First-principles data

Q: What does r2SCAN give for CdCu$_{2}$MnS$_{4}$ [No. 121]?
A: The copper site moment is -0.26 μB, the manganese site moment is 3.60 μB and the sulfur site moment is -0.11 μB.

Task: estimate the r2SCAN+U result for Cu$_{2}$EuF$_{8}$K [No. 97].
Answer: europium site moment 5.93 μB, copper site moment 0.79 μB and fluorine site moment 0.04 μB

Q: What does r2SCAN give for Fe$_{10}$W$_{2}$Y [No. 71]?
A: The yttrium site moment is -0.30 μB and the tungsten site moment is -0.38 μB.

Task: estimate the r2SCAN+rVV10 result for Cl$_{6}$HgK$_{2}$Np [No. 146].
Answer: neptunium site moment 2.86 μB

Q: What does r2SCAN give for CaCo$_{4}$Y [No. 216]?
A: The calcium site moment is -0.21 μB, the yttrium site moment is -0.36 μB and the cobalt site moment is 1.68 μB.

Q: What does r2SCAN give for Ca6Ga2NF [Fm-3m]?
A: The gallium site moment is 0.13 μB.

Q: What does r2SCAN+rVV10 give for BeKPuSe$_{3}$ [No. 11]?
A: The plutonium site moment is 4.80 μB.

Task: estimate the r2SCAN result for Ag$_{2}$F$_{4}$Na [No. 141].
Answer: silver site moment 0.31 μB and fluorine site moment 0.10 μB